| Crystal | Symmetry | Functional | Se–O nearest-neighbor distance [angstrom] | Ac–O nearest-neighbor distance [angstrom] | K–O nearest-neighbor distance [angstrom] |
|---|---|---|---|---|---|
| KAc(SeO3)2 | R-3 | r2SCAN | 1.70 | 2.52 | 2.81 |